{"compound": "monoclinic cobalt monogermanide (001)/orthorhombic Rb2Se3 (010) stack", "method": "r²SCAN+rVV10", "d_min (film–substrate) [angstrom]": 2.18}